Compound, Method, Remark, 300 K min. thermal conductivity (Cahill-Pohl) [W/m-K], Cahill–Pohl κ_min in the high-temperature limit [W/m-K], v_L [km s⁻¹], S-wave velocity [km s⁻¹]
amorphous Si73Al15Sr12 oxide, r2SCAN+rVV10, a learned potential made the glass, 1.0, 1.2, 5.57, 3.35
amorphous Hf71Ta29 oxide, r2SCAN+rVV10, a learned potential made the glass, 0.90, 0.99, 4.65, 2.45
amorphous 26.5Nb2O5–52.9TiO2–20.6Ta2O5 (mol%), r2SCAN+rVV10, a learned potential made the glass, 0.85, 0.93, 4.52, 2.49
amorphous 70.5ZrO2–13.6Nb2O5–15.9HfO2 (mol%), r2SCAN+rVV10, a learned potential made the glass, 1.0, 1.2, 5.54, 2.92
a-H12.5Si87.5 (mass density 2.4 g cm⁻³), r2SCAN+rVV10, a learned potential made the glass, 1.1, 1.4, 7.74, 4.30
amorphous Si40Al36La24 oxide, r2SCAN+rVV10, a learned potential made the glass, 0.97, 1.1, 5.35, 2.88
a-B59N30H11 (mass density 1.821 g cm⁻³), r2SCAN+rVV10, a learned potential made the glass, 1.6, 2.5, 9.28, 5.55
amorphous 39.1Al2O3–37.7HfO2–17.4SiO2–5.8La2O3 (mol%), r2SCAN+rVV10, a learned potential made the glass, 1.1, 1.2, 5.49, 3.06